{"formula": "SnSc₂YC", "sg": "P4/mmm", "case": "119Sn Mössbauer resonance", "xc": "DFT-r2SCAN", "Sn IS vs. CaSnO₃ or SnO₂ [mm/s]": 1.65, "electric quadrupole splitting at the tin nucleus [mm/s]": -0.55, "Sn-site V_zz [×10²¹ V/m²]": 6.67, "EFG asymmetry parameter η at the Sn site": 0.00}
{"formula": "Sc6FeSn2", "sg": "P-62m", "case": "119Sn Mössbauer spectrum", "xc": "DFT-r2SCAN", "Sn IS vs. CaSnO₃ or SnO₂ [mm/s]": 1.76, "electric quadrupole splitting at the tin nucleus [mm/s]": -0.43, "Sn-site V_zz [×10²¹ V/m²]": 5.13, "EFG asymmetry parameter η at the Sn site": 0.00}
{"formula": "Sn₂Ir₂Ba", "sg": "I4/mmm", "case": "119Sn Mössbauer resonance", "xc": "DFT-r2SCAN", "Sn IS vs. CaSnO₃ or SnO₂ [mm/s]": 1.71, "electric quadrupole splitting at the tin nucleus [mm/s]": -0.70, "Sn-site V_zz [×10²¹ V/m²]": 8.49, "EFG asymmetry parameter η at the Sn site": 0.00}
{"formula": "Sn₂Ni₂Ce", "sg": "I4/mmm", "case": "119Sn Mössbauer resonance", "xc": "DFT-r2SCAN", "Sn IS vs. CaSnO₃ or SnO₂ [mm/s]": 1.71, "electric quadrupole splitting at the tin nucleus [mm/s]": -1.07, "Sn-site V_zz [×10²¹ V/m²]": 12.9, "EFG asymmetry parameter η at the Sn site": 0.00}
{"formula": "SrNi3Sn2", "sg": "P63/mmc", "case": "119Sn Mössbauer spectrum", "xc": "DFT-r2SCAN", "Sn IS vs. CaSnO₃ or SnO₂ [mm/s]": 1.75, "electric quadrupole splitting at the tin nucleus [mm/s]": -0.17, "Sn-site V_zz [×10²¹ V/m²]": 2.01, "EFG asymmetry parameter η at the Sn site": 0.00}
{"formula": "ZnFeSnO4", "sg": "P4122", "case": "119Sn Mössbauer spectrum", "xc": "DFT-r2SCAN", "Sn IS vs. CaSnO₃ or SnO₂ [mm/s]": 0.30, "electric quadrupole splitting at the tin nucleus [mm/s]": -0.24, "Sn-site V_zz [×10²¹ V/m²]": 2.74, "EFG asymmetry parameter η at the Sn site": 0.54}
{"formula": "SnBa₄Te₅", "sg": "I4", "case": "119Sn Mössbauer resonance", "xc": "r2SCAN+rVV10", "Sn IS vs. CaSnO₃ or SnO₂ [mm/s]": 3.67, "electric quadrupole splitting at the tin nucleus [mm/s]": 0.90, "Sn-site V_zz [×10²¹ V/m²]": -10.8, "EFG asymmetry parameter η at the Sn site": 0.00}
{"formula": "SnCs₂Se₃", "sg": "C2/m", "case": "119Sn Mössbauer resonance", "xc": "r2SCAN+rVV10", "Sn IS vs. CaSnO₃ or SnO₂ [mm/s]": 1.51, "electric quadrupole splitting at the tin nucleus [mm/s]": 1.18, "Sn-site V_zz [×10²¹ V/m²]": -12.9, "EFG asymmetry parameter η at the Sn site": 0.81}
{"formula": "praseodymium stannate pyrochlore", "case": "119Sn Mössbauer resonance", "xc": "DFT-r2SCAN", "Sn IS vs. CaSnO₃ or SnO₂ [mm/s]": 0.13, "electric quadrupole splitting at the tin nucleus [mm/s]": -0.51, "Sn-site V_zz [×10²¹ V/m²]": 6.20, "EFG asymmetry parameter η at the Sn site": 0.00}
{"formula": "Ba2Pd6GaSn", "sg": "C2/m", "case": "119Sn Mössbauer spectrum", "xc": "DFT-r2SCAN", "Sn IS vs. CaSnO₃ or SnO₂ [mm/s]": 1.71, "electric quadrupole splitting at the tin nucleus [mm/s]": 1.60, "Sn-site V_zz [×10²¹ V/m²]": -19.2, "EFG asymmetry parameter η at the Sn site": 0.10}
{"formula": "SnScCuS₄", "sg": "Imma", "case": "119Sn Mössbauer resonance", "xc": "DFT-r2SCAN", "Sn IS vs. CaSnO₃ or SnO₂ [mm/s]": 1.30, "electric quadrupole splitting at the tin nucleus [mm/s]": 0.21, "Sn-site V_zz [×10²¹ V/m²]": -2.49, "EFG asymmetry parameter η at the Sn site": 0.40}
{"formula": "K3Bi3SnS8", "sg": "R-3m", "case": "119Sn Mössbauer spectrum", "xc": "r2SCAN+rVV10", "Sn IS vs. CaSnO₃ or SnO₂ [mm/s]": 1.07, "electric quadrupole splitting at the tin nucleus [mm/s]": -0.09, "Sn-site V_zz [×10²¹ V/m²]": 1.08, "EFG asymmetry parameter η at the Sn site": 0.00}